Simulation summary

At the hybrid DFT (HSE06) level, Ba1 O7 Sn2 Zn2 (No. 139) shows a computed minimum direct band gap of 3.57 eV, a bandgap calculated with spin–orbit coupling (SOC) of 2.85 eV and a computed minimum vertical band gap in the presence of SOC of 3.54 eV.

At the hybrid DFT (HSE06) level, Cl4 Na2 Pd1 (No. 130) shows a computed electronic band gap of 2.91 eV.

At the r²SCAN+U level, Ac1 Cu1 La1 O4 (No. 107) shows a magnetic moment of 0.00 Bohr magnetons per atom.

At the DFT (r2SCAN) level, Y2MgRh4As3 (P-4m2) shows a closest Rh–As contact distance of 2.36 Å, a closest Mg–Rh contact distance of 2.62 Å and a closest Y–Rh contact distance of 3.06 Å.

At the r²SCAN+rVV10 level, Cd1 Ge1 Te2 (No. 62) shows an enthalpy of formation of -0.20 eV per atom.

According to HSE06 + SOC, the junction between Zn0.1875Cd0.8125S and GaAs grown on GaAs(110) has a VBM of the first layer relative to the second layer of -1.40 eV, a computed band gap Eg of the first layer of 2.23 eV and a computed band gap Eg of the second layer of 1.30 eV.

At the DFT (r2SCAN) level, BaZnOTe (P63mc) shows a Kurtz–Perry effective second-harmonic generation coefficient dKP of 4.88 pm/V, a largest second-harmonic generation d coefficient for all-parallel polarisations of 12.0 pm/V and a Miller's ratio of 0.046 pm/V.

According to DFT (r2SCAN), MoSnSb (Fddd) has a Vzz at the Sb nucleus of -18.2 ×10²¹ V/m², a Sb-site field-gradient asymmetry parameter of 0.06, a size of the Sb NMR quadrupolar coupling CQ of 239 MHz and a highest nuclear quadrupole resonance frequency of antimony of 71.8 MHz.

At the r²SCAN+rVV10 level, Ag1 As1 Cs2 I6 (No. 225) shows an average Bader volume of Cs of 40.4 Å3, an average Bader volume of Ag of 19.7 Å3, an average Bader volume of As of 18.6 Å3 and an average Bader volume of I of 45.8 Å3.

At the r²SCAN+rVV10 level, C4 Co1 Sc3 (No. 71) shows a largest atom-resolved magnetic moment of 0.52 Bohr magnetons.

According to rev-vdW-DF2, C8H6O4S2W (No. 2) (at 2 GPa) has a mh* (harmonic average over directions) of 3.363 m0.

According to r²SCAN + SOC, Ca1 Rb2 Se2 (No. 72) has a valence-band spin splitting Δv of 0.00 meV, a linear spin-splitting coefficient for holes of 0.00 eV Å, a spin splitting of the conduction band of 0.00 meV and a spin-splitting parameter α of the conduction band of 0.00 eV Å.

According to r²SCAN+rVV10, YInSe2 (R3m) has a √⟨u_c²⟩ of Y at 298 K of 0.140 Å, a root-mean-square displacement of yttrium perpendicular to the c axis at 298 K of 0.088 Å, a √⟨u_c²⟩ of In at 298 K of 0.287 Å, a root-mean-square displacement of indium perpendicular to the c axis at 298 K of 0.181 Å, a √⟨u_c²⟩ of Se at 298 K of 0.113 Å and a root-mean-square displacement of selenium perpendicular to the c axis at 298 K of 0.104 Å.

At the hybrid DFT (HSE06) level, Ge3 S1 Se2 Y6 (No. 12) shows a computed electronic band gap of 0.00 eV.

According to r²SCAN with HSE06 band edges, La(W) in high-temperature La2WO6 (on the 2a site, fractional coordinates 0, 0.25, 0.52) has an unpaired electron number in the q = 0 state of 1, an unpaired electron number in the q = -1 state of 0.00 and an unpaired electron number in the q = -3 state of 0.00.

At the SG4 level, As7 Lu2 Sb1 Sc6 (No. 44) (uniaxial strain ∥ [010]: +1%) shows an atomic volume of 21.1 Å^3/atom.

At the r²SCAN+U level, Mn3 Ni2 O24 P6 Ti1 (No. 1) shows a Vzz at the Ti nucleus of 0.48 ×10²¹ V/m², a Ti-site field-gradient asymmetry parameter of 0.43, a size of the Ti NMR quadrupolar coupling CQ of 2.85 MHz and a highest nuclear quadrupole resonance frequency of titanium of 0.599 MHz.

According to DFT (PBEsol), C2 Hf3 Mo1 Si2 (No. 156) has a lowest Γ-point phonon frequency excluding acoustic modes (imaginary reported as negative) of 76.13 cm-1, a phonon-limited basal-plane resistivity at 300 K of 24.82 uOhm cm, a 300 K lattice-scattering resistivity along c of 55.02 uOhm cm, a λ of 0.459 and an electronic mean free path ℓ at 300 K of 5.818 nm.

At the DFT (r2SCAN) level, Ca5 N2 S2 (No. 12) shows a Vzz at the N nucleus of 0.65 ×10²¹ V/m², a N-site field-gradient asymmetry parameter of 0.69, a size of the N NMR quadrupolar coupling CQ of 0.320 MHz, a highest nuclear quadrupole resonance frequency of nitrogen of 0.295 MHz, a Vzz at the S nucleus of -2.83 ×10²¹ V/m² and a S-site field-gradient asymmetry parameter of 0.05.

According to hybrid DFT (HSE06), F5 K2 Rb2 (No. 64) has a largest absolute integrated magnetization in any F atomic sphere of 0.25 Bohr magnetons.

According to HSE06 + SOC, holes in RhSbP (P21/c) has a maximum PF/τ at 300 K of 19 ×10¹⁰ W/(m K² s), a maximum PF/τ at 600 K of 56 ×10¹⁰ W/(m K² s) and a maximum PF/τ at 900 K of 89 ×10¹⁰ W/(m K² s).

According to r²SCAN+U shifted to the HSE06 gap, Cr3 Mg1 O24 S3 Se3 (No. 1) has a computed absorption threshold measured from the band-gap energy of 0.04 eV, an optical absorption edge at 10 μm⁻¹ (direct transitions only) of 1.50 eV, a direct absorption coefficient at 589 nm of 3.3 per μm and a photovoltaic efficiency limit of a 0.5 μm film from direct optical transitions of 30.0 %.

According to DFT (r2SCAN), Si1 V1 Y1 (No. 129) has a theoretical density of 4.89 g/cm3, a signed distance to the hull of all other phases (positive above) of 42 meV per atom, a cohesive energy per atom of 5.12 eV per atom and a DOS(EF) of 0.41 per eV per atom.

According to OFR2, Ca4 Cd1 Pb1 Sn1 (No. 160) (m/n superlattice, m = 1, n = 1) has a density of electronic states g(E) within roughly 0.4 eV on either side of the Fermi level of 0.237 states/eV per atom.

At the DFT (r2SCAN) level, Bi1 O6 Pd3 (No. 65) shows a computed electronic band gap of 0.00 eV.

According to rev-vdW-DF2, Mo2 S2 Te4 W1 (No. 156) (uniaxial strain ∥ [11-20]: -1%) has a computed electronic band gap of 0.00 eV.

At the hybrid DFT (HSE06) level, Al1 Li1 Mn1 O4 (No. 74) shows a computed electronic band gap of 3.93 eV.

At the r²SCAN+rVV10 level, B1 Br3 P4 S3 (No. 11) shows a Vzz at the B nucleus of 0.164 ×10²¹ V/m², a B-site field-gradient asymmetry parameter of 0.59, a size of the B NMR quadrupolar coupling CQ of 0.161 MHz and a highest nuclear quadrupole resonance frequency of boron of 0.085 MHz.

According to r²SCAN+rVV10 with HSE06 band edges, Si(i) in 2H-MoS2 (at the allowed chemical potentials that minimize its formation energy) has a defect formation energy ΔHD,q (q = +2, EF = EV) of 1.96 eV, a defect formation energy ΔHD,q (q = +1, EF = EV) of 2.77 eV and a defect formation energy ΔHD,q (q = -2, EF = EV) of 6.27 eV.

According to DFT (PBEsol), Hf3NbCN3 (Pm-3m) has a lowest Γ-point phonon frequency excluding acoustic modes (imaginary reported as negative) of 145.3 cm-1.

At the DFT (r2SCAN) level, Pd5 Zn3 (No. 65) shows a second-order elastic constant C11 of 180 GPa, a second-order elastic constant C12 of 153 GPa, a second-order elastic constant C13 of 154 GPa, a second-order elastic constant C22 of 223 GPa, a second-order elastic constant C23 of 109 GPa and a second-order elastic constant C33 of 233 GPa.

According to r²SCAN+rVV10, InF3(10-14) (R-3c) deposited on MgWO4(110) (P2/c) has an ideal work of separation (W_sep) of 2.05 J m-2, a minimum interfacial distance of 1.90 Å and an interface dipole potential step ΔV of 0.340 eV.